Simulation summary

[r²SCAN] Hf2TiRh5 (Pbam): hull distance = 0.0 meV/atom, E_coh = 6.51 eV atom⁻¹, DOS at E_F = 0.47 per eV per atom, γ_band = 8.80 mJ/(mol K²), density = 12.33 g cm⁻³, E_form (SOC) = -0.937 eV atom⁻¹
[r²SCAN] Zr3Al2 (P4_2/mnm, tetragonal): hull distance = 37 meV/atom, E_coh = 5.29 eV atom⁻¹, DOS at E_F = 1.03 per eV per atom, γ_band = 12.10 mJ/(mol K²), density = 5.32 g cm⁻³ [expt.: density 5.34 g/cm³ (X-ray density)]
[r²SCAN] ScNi5B2 (Immm, orthorhombic): hull distance = 33 meV/atom, E_coh = 5.40 eV atom⁻¹, DOS at E_F = 0.57 per eV per atom, γ_band = 10.72 mJ/(mol K²), density = 7.18 g cm⁻³
[r²SCAN] Sc3Ni4Ga2 (C2/m, monoclinic): hull distance = 73 meV/atom, E_coh = 4.60 eV atom⁻¹, DOS at E_F = 0.59 per eV per atom, γ_band = 12.42 mJ/(mol K²), density = 6.11 g cm⁻³
[r²SCAN] Ti4Ni3Ru (P4/mmm, tetragonal): hull distance = 68 meV/atom, E_coh = 5.32 eV atom⁻¹, DOS at E_F = 0.78 per eV per atom, γ_band = 14.72 mJ/(mol K²), density = 7.11 g cm⁻³
[r²SCAN] PdGaAl (I4mm, tetragonal): hull distance = 115 meV/atom, E_coh = 4.01 eV atom⁻¹, DOS at E_F = 0.22 per eV per atom, γ_band = 1.56 mJ/(mol K²), density = 7.51 g cm⁻³
[r²SCAN] Ca6MgIn (I4/mmm, tetragonal): hull distance = 41 meV/atom, E_coh = 2.25 eV atom⁻¹, DOS at E_F = 0.77 per eV per atom, γ_band = 14.64 mJ/(mol K²), density = 2.18 g cm⁻³
[r²SCAN] Ba2Sr3Al5Ge (P-6m2, hexagonal): hull distance = 18 meV/atom, E_coh = 3.23 eV atom⁻¹, DOS at E_F = 0.26 per eV per atom, γ_band = 6.6 mJ/(mol K²), density = 3.84 g cm⁻³
[r²SCAN] Sc4Pd2AgZn (R-3m, rhombohedral): hull distance = 15 meV/atom, E_coh = 4.19 eV atom⁻¹, DOS at E_F = 0.63 per eV per atom, γ_band = 11.92 mJ/(mol K²), density = 6.35 g cm⁻³
[r²SCAN] HfTiMnCo (F-43m, cubic): hull distance = 85 meV/atom, E_coh = 4.95 eV atom⁻¹, DOS at E_F = 0.33 per eV per atom, γ_band = 3.12 mJ/(mol K²), density = 9.90 g cm⁻³, E_form (SOC) = -0.207 eV atom⁻¹
[r²SCAN] La8MgAg2 (C2/m): hull distance = 28 meV/atom, E_coh = 3.64 eV atom⁻¹, DOS at E_F = 1.04 per eV per atom, γ_band = 26.8 mJ/(mol K²), density = 6.22 g cm⁻³
[r²SCAN] Y3Au4Al2 (Amm2, orthorhombic): hull distance = 17 meV/atom, E_coh = 4.57 eV atom⁻¹, DOS at E_F = 0.68 per eV per atom, γ_band = 14.31 mJ/(mol K²), density = 9.75 g cm⁻³, E_form (SOC) = -0.919 eV atom⁻¹
[r²SCAN] Zr3IrS (Cmcm, orthorhombic): hull distance = 10 meV/atom, E_coh = 6.62 eV atom⁻¹, DOS at E_F = 0.39 per eV per atom, γ_band = 4.65 mJ/(mol K²), density = 8.37 g cm⁻³, E_form (SOC) = -1.192 eV atom⁻¹
[r²SCAN] RaTc2P2 (I4/mmm): hull distance = 24 meV/atom, E_coh = 4.96 eV atom⁻¹, DOS at E_F = 0.62 per eV per atom, γ_band = 7.30 mJ/(mol K²), density = 7.59 g cm⁻³, E_form (SOC) = -0.810 eV atom⁻¹
[r²SCAN] EuPtSb (Pnma, orthorhombic): hull distance = 0.0 meV/atom, E_coh = 4.60 eV atom⁻¹, DOS at E_F = 0.76 per eV per atom, γ_band = 5.34 mJ/(mol K²), density = 11.1 g cm⁻³, E_form (SOC) = -1.120 eV atom⁻¹
[r²SCAN+rVV10] ScNb4Te8 (P6_3/mmc, hexagonal): hull distance = 0.0 meV/atom, E_coh = 4.68 eV atom⁻¹, DOS at E_F = 0.41 per eV per atom, γ_band = 12.5 mJ/(mol K²), density = 6.92 g cm⁻³, E_form (SOC) = -0.721 eV atom⁻¹
[r²SCAN] RhAg2Ga8 (C2/m, monoclinic): hull distance = 67 meV/atom, E_coh = 3.19 eV atom⁻¹, DOS at E_F = 0.27 per eV per atom, γ_band = 6.9 mJ/(mol K²), density = 7.54 g cm⁻³
[r²SCAN] Ba6Sr5Mg (Immm, orthorhombic): hull distance = 29 meV/atom, E_coh = 1.91 eV atom⁻¹, DOS at E_F = 0.67 per eV per atom, γ_band = 19.0 mJ/(mol K²), density = 3.06 g cm⁻³
[r²SCAN] W3CrP8 (Cm, monoclinic): hull distance = 52 meV/atom, E_coh = 4.91 eV atom⁻¹, DOS at E_F = 0.18 per eV per atom, γ_band = 5.0 mJ/(mol K²), density = 8.17 g cm⁻³, E_form (SOC) = -0.354 eV atom⁻¹
[r²SCAN] Mg5Zn2In4 (Pbam, orthorhombic): hull distance = 45 meV/atom, E_coh = 2.02 eV atom⁻¹, DOS at E_F = 0.36 per eV per atom, γ_band = 9.2 mJ/(mol K²), density = 5.09 g cm⁻³
[r²SCAN] SrRh3C (Pm-3m): hull distance = 59 meV/atom, E_coh = 5.25 eV atom⁻¹, DOS at E_F = 0.63 per eV per atom, γ_band = 7.40 mJ/(mol K²), density = 9.09 g cm⁻³
[r²SCAN] Cu3In (I4/mmm, tetragonal): hull distance = 44 meV/atom, E_coh = 3.51 eV atom⁻¹, DOS at E_F = 0.26 per eV per atom, γ_band = 2.48 mJ/(mol K²), density = 9.18 g cm⁻³
[r²SCAN] Sc3Co2ZnIn3 (P-6, hexagonal): hull distance = 37 meV/atom, E_coh = 3.73 eV atom⁻¹, DOS at E_F = 0.72 per eV per atom, γ_band = 15.30 mJ/(mol K²), density = 6.70 g cm⁻³
[r²SCAN] La2RhCuGe2 (P-6m2): hull distance = 38 meV/atom, E_coh = 4.99 eV atom⁻¹, DOS at E_F = 0.81 per eV per atom, γ_band = 11.46 mJ/(mol K²), density = 7.29 g cm⁻³
[r²SCAN] NiAlSi (Pnma, orthorhombic): hull distance = 29 meV/atom, E_coh = 4.80 eV atom⁻¹, DOS at E_F = 0.30 per eV per atom, γ_band = 2.13 mJ/(mol K²), density = 4.58 g cm⁻³
[r²SCAN] Ca2NiZn2 (C2/m, monoclinic): hull distance = 11 meV/atom, E_coh = 2.59 eV atom⁻¹, DOS at E_F = 0.62 per eV per atom, γ_band = 7.35 mJ/(mol K²), density = 4.13 g cm⁻³
[r²SCAN] Hf2Ni2Ga (Cmmm, orthorhombic): hull distance = 65 meV/atom, E_coh = 5.51 eV atom⁻¹, DOS at E_F = 0.60 per eV per atom, γ_band = 7.05 mJ/(mol K²), density = 11.35 g cm⁻³, E_form (SOC) = -0.542 eV atom⁻¹
[r²SCAN+rVV10] Ba5H4S2 (R-3m, rhombohedral): hull distance = 56 meV/atom, E_coh = 3.62 eV atom⁻¹, DOS at E_F = 0.36 per eV per atom, γ_band = 9.5 mJ/(mol K²), density = 4.05 g cm⁻³
[r²SCAN] Y2Ga2Sn (Cmmm): hull distance = 79 meV/atom, E_coh = 4.16 eV atom⁻¹, DOS at E_F = 0.47 per eV per atom, γ_band = 5.55 mJ/(mol K²), density = 6.23 g cm⁻³, E_form (SOC) = -0.727 eV atom⁻¹
[r²SCAN+rVV10] Rb3U3VS8 (R-3m, rhombohedral): hull distance = 24 meV/atom, E_coh = 5.02 eV atom⁻¹, DOS at E_F = 0.24 per eV per atom, γ_band = 8.4 mJ/(mol K²), density = 5.04 g cm⁻³, E_form (SOC) = -1.681 eV atom⁻¹
[r²SCAN] Ba3Pt2Zn (Pnma, orthorhombic): hull distance = 26 meV/atom, E_coh = 3.86 eV atom⁻¹, DOS at E_F = 0.47 per eV per atom, γ_band = 6.60 mJ/(mol K²), density = 7.63 g cm⁻³, E_form (SOC) = -0.667 eV atom⁻¹
[r²SCAN] BaLaZn4 (P6/mmm, hexagonal): hull distance = 3 meV/atom, E_coh = 2.29 eV atom⁻¹, DOS at E_F = 0.96 per eV per atom, γ_band = 13.56 mJ/(mol K²), density = 5.86 g cm⁻³